DFT results

Cs4Br3I (space group Cmmm) | r2SCAN | electron band mass: 0.38 m_e
LaSiTe3 (space group P21/c) | HSE06 | calculated direct gap Eg^dir: 2.23 eV | calculated fundamental gap including spin–orbit effects: 1.79 eV | calculated lowest direct bandgap including spin-orbit interaction: 2.04 eV
ScFeGe (space group P4/nmm) | r2SCAN (remark: metallic, and in good metals electrons carry most of the heat) | Pugh's ductility index (B/G): 1.65 | P-wave velocity VP: 5.79 km s⁻¹ | sound velocity vT (shear mode): 3.35 km s⁻¹ | average sound velocity: 3.72 km s⁻¹ | Debye temperature (ΘD): 434 K | κph,min: 1.1 W/(m K)
Cd24Be7PdSe32 (space group P-43m) | r2SCAN+rVV10 | volume per atom: 25 Å^3/atom
AgBiZrS4 (space group Imma) | HSE06 + spin-orbit coupling | undoped electrical conductivity over relaxation time along the a axis at 900 K: 0.0024 ×10¹⁸ per Ω m s | σbb/τ at zero doping and T = 900 K: 0.0021 ×10¹⁸ per Ω m s | intrinsic σ/τ along c at 900 K: 0.0019 ×10¹⁸ per Ω m s
C14H12O3N4 (space group P21) | r2SCAN+D4 | density: 1.57 g/cm³ | formation energy with respect to competing phases: 327 meV/atom
Au2AgInSb (space group P3m1), (11-20) surface, 6.4 Å film | HSE06 | calculated band gap: 0.0 eV
Na2GeS3 (space group P21/c), at 300 K | r2SCAN | lattice thermal conductivity κL: 1.0 W/(m K) | isotope-pure lattice thermal conductivity (LTC): 1.0 W/(m K) | lattice thermal conductivity at a grain size of 100 nm: 0.83 W/(m K) | lattice contribution to the thermal diffusivity: 0.63 mm²/s | CV per unit volume: 1.61 MJ/(m³ K) | Cv-weighted anharmonic phonon linewidth as % of frequency: 6.0
CsBe2P3O10 (space group C2/c) | r2SCAN shifted to the HSE06 gap | n(0): 1.54 | electronic dielectric constant: 2.37 | refractive index at 589 nm: 1.55 | double refraction at long wavelengths: 0.005 | double refraction for 589 nm light: 0.005 | Abbe number: 89
Nd2HgO4 (space group C2/m) | r2SCAN | average Bader charge of Nd: 2.20 e | average Bader charge of Hg: 0.83 e | average Bader charge of O: -1.31 e
Sc2Cu2Zn (space group Immm) | r2SCAN | real permittivity ε′ at 633 nm: -9.7 | ε2 at 633 nm: 12
Pd12CuGa3 (space group P4/mmm) | r2SCAN | real permittivity ε′ at 633 nm: -8.3 | ε2 at 633 nm: 22
Zr3Se2 (space group I4/mmm), at 4.5 GPa | rVV10 | electronic DOS in a window of about ±0.2 eV centered on the Fermi energy: 0.462 states/eV per atom
AlB2-type HfB2 (space group P6/mmm), at 300 K | r2SCAN | size of cubic forces relative to harmonic forces in per cent for classical thermal motion: 10 | four-phonon scattering as a percentage of all scattering of heat-carrying phonons: 2 | percentage contribution of tunneling to thermal conductivity: 0.00
Na3CoO2 (space group P42/mnm) | r2SCAN | me* (DOS): 1.4 m_e | CB effective density of states at 300 K: 4.2e+19 cm^-3 | energy distance to the next-lowest conduction band with the same spin orientation: 0.25 eV | effective hole mass for density of states calculations: 33 m_e | valence-band effective DOS at 300 K: 4.8e+21 cm^-3 | energy separation to the next valence band of the same spin: 0.00 eV
TiTcRuSb (space group F-43m) | r2SCAN | electronic density of states N(EF) with SO coupling: 0.011 per eV per atom
YNi2Si2 (space group I4/mmm), -2% biaxial strain in the (110) plane | LDA | electronic DOS in a window of about ±0.2 eV centered on the Fermi energy: 0.584 states/eV per atom | strain energy: 9.511 meV/atom | average in-plane stress (σxx + σyy)/2 (tensile > 0): -5.330 GPa
SrGa6 (space group P4/mmm) | PBEsol | formation enthalpy: -0.3 eV per atom
Mg5ZnSb4 (space group P3m1), temperature: 300, bands: hse06, doping: 19 | Boltzmann transport at a constant relaxation time (r2SCAN's bands fitted to HSE06's, with spin-orbit coupling) | thermoelectric power from the band structure alone for 10¹⁹ holes/cm³ at 300 K: 205 μV K⁻¹ | conductivity effective mass m*c for 10¹⁹ cm⁻³ p-type doping at 300 K: 0.40 m_e | p-type complexity factor Nv*K* at 300 K and p = 10¹⁹ cm⁻³: 1.3 | p-type power factor maximised over carrier concentration at 300 K for a 10 fs scattering time: 4.0 μW/(cm K²) | best-axis power factor S²σ at optimal hole doping at 300 K for a relaxation time of 10 fs: 5.7 μW/(cm K²) | ratio of the maximum p-type power factor along the best axis to the worst-axis power factor at the same carrier concentration and 300 K: 2.2
C11H17Cl3O4 (space group P21) | r2SCAN | r2SCAN Eg w/o SOC: 4.35 eV
TaNi3(010)/NaMgAs(001) | r2SCAN+rVV10 with HSE06 band edges (remark: this method failed a lab check: a barrier's change between two metals on one substrate) | Schottky barrier Φn: 0.46 eV | Schottky barrier Φp: 1.29 eV
titanium diselenide (0001) on beryllium telluride (100) | r2SCAN+rVV10 | shortest nearest-neighbor distance across the interface: 2.19 Å | potential step due to the interface dipole: -0.139 eV
Mn2TiTe4 (space group C2/m) | r2SCAN | electronic density of states N(EF) with SO coupling: 0.35 per eV per atom
4H-ZnS, electrons as charge carriers | HSE06 + spin-orbit coupling | thermopower S with 1e+20 carriers/cm³ at 900 K: -91 μV K⁻¹